Simulation summary

trigonal CuSrTeO6 in P-31c was studied in PBEsol+DMFT, where its electronic specific-heat coefficient γ equals 13.374 mJ/(mol K²).

Within r2SCAN, monoclinic NbTi5O12 in C2/m is found to have an energy above the hull (EAH) of 12 meV atom⁻¹, an E_coh of 6.78 eV per atom, a DOS(E_F) of 0.37 per eV per atom, a bare linear specific-heat coefficient γ_b of 15.7 mJ/(mol K²) and a density of 4.53 g/cm^3.

Within r²SCAN, quasi-harmonic to first order, at constant pressure, with the electrons' part, if any, cubic NiMg in Pm-3m is found to have a C_p(300 K) from r2SCAN of 46.8 J/(mol K).

Within r2SCAN, rhombohedral Sn5Ni5Zr4Sc in R3m is found to have an energy above the hull (EAH) of 5 meV atom⁻¹, an E_coh of 5.15 eV per atom, a DOS(E_F) of 0.30 per eV per atom, a bare linear specific-heat coefficient γ_b of 10.8 mJ/(mol K²), a density of 7.52 g/cm^3 and a formation energy per atom including spin-orbit coupling of -0.728 eV per atom.

Within PBEsol+DMFT, orthorhombic NiTaB in Cmcm (P = 4 GPa) is found to have an electronic specific-heat coefficient γ of 2.976 mJ/(mol K²).

rhombohedral Sn3GeTe4 in R3m was studied in r²SCAN+rVV10, where its ρ(300 K) equals 6.17 g/cm^3, its bulk modulus without zero-point or thermal effects equals 36 GPa, its bulk modulus at 0 K equals 36 GPa, its bulk modulus at room temperature equals 34 GPa, its isobaric heat capacity at room temperature equals 199.2 J/(mol K) and its specific heat capacity at room temperature equals 0.212 J/(g K).

Within r²SCAN+U, harmonic, monoclinic V2AgKTe2O12 in Cc is found to have a ratio of upper to lower edge of the lowest phonon band gap (r2SCAN+U, 1 if no gap) of 1.06, an E_ZPE (r²SCAN+U) of 69.5 meV atom⁻¹ and a vibrational entropy at 298 K (r2SCAN+U) of 374 J/(mol K).

triclinic C18H12CuS12 in P-1 was studied in r²SCAN+rVV10, where its energy above the hull (EAH) equals 199 meV atom⁻¹, its E_coh equals 4.74 eV per atom, its DOS(E_F) equals 0.06 per eV per atom, its bare linear specific-heat coefficient γ_b equals 6.5 mJ/(mol K²) and its density equals 2.10 g/cm^3.